Calculated properties

monoclinic GeS5Sc5 (space group C2/m, #12) | r2SCAN+rVV10 | volume of the conventional unit cell 431.9 Å³ | number of formula units Z 2
NiPt3 (space group P4/mmm) | DFT-PBEsol | cell volume 55.76 Å³ | number of formula units Z 1 | volume per atom 13.94 Å³
monoclinic Cr2Mg2O7 (space group C2/m, #12) | DFT-PBEsol | volume of the unit cell (22 atoms) 257.7 Å³
FeTiBr2F5 (space group Cmmm) | r2SCAN+U | unit cell volume 371.5 Å³ | number of formula units Z 2
orthorhombic Fe6MnPd (space group Pmm2, #25) | PET-OMat-S (machine-learned potential) | cell volume V 97.91 Å³ | number of formula units Z 1
cubic HfPtSi (space group F-43m, #216) | PET-MAD-S 1.6 (machine-learned potential) | unit cell volume 223.1 Å³ | number of formula units Z 4
trigonal hafnium ditelluride (space group P-3m1, #164) | optB88-vdW | unit cell volume 95.01 Å³ | number of atoms in the cell 3
cubic GaLiNbRh (space group F-43m, #216) | DFT-HSE06 | cell volume 224.5 Å³ | number of formula units Z 4 | volume per atom 14.03 Å³
orthorhombic bismuth oxysulfide (space group Pnnm, #58) | r2SCAN+rVV10 | unit cell volume (Z = 2) 176.1 Å³
stannite-type CdCu2SnTe4 | revPBE0 | conventional cell volume 497.7 Å³ | number of formula units Z 2 | volume per atom 31.11 Å³
tetragonal CoMnNiSn (space group P4/nmm, #129) | DFT-r2SCAN | volume of the conventional unit cell 108.3 Å³ | number of atoms in the cell 8
MgSnO2 (space group R3m) | DFT-PBE | unit cell volume (hexagonal axes) 364.9 Å³ | number of formula units Z 6
hexagonal InIrNb (space group P-62m, #189) | MS2 | conventional cell volume 152.4 Å³ | number of atoms in the cell 9
indium monotelluride-II | DFT-PBE | volume of the conventional unit cell 248.5 Å³ | number of atoms in the cell 8
ScPt2Al (space group P63/mmc) | r2SCAN+D3(BJ)-ATM | volume of the conventional unit cell 134.6 Å³ | number of atoms in the cell 8 | volume per atom 16.82 Å³
monoclinic GeRb2S3 (space group C2/m, #12) | PET-OMat-S (machine-learned potential) | volume of the conventional unit cell 779.1 Å³ | number of atoms in the cell 24 | volume per atom 32.46 Å³